Within MVS, cubic Ba6O8Ti (Fm-3m, no. 225) (remark: doubtful) is found to have a hole eff. mass (directional harmonic avg.) of 1.124 m₀.